* wurtzite AlN (space group P63mc), Be on Al's site next to S on N's site: PBE0 (0/+) defect level above the top of the valence band 0.68 eV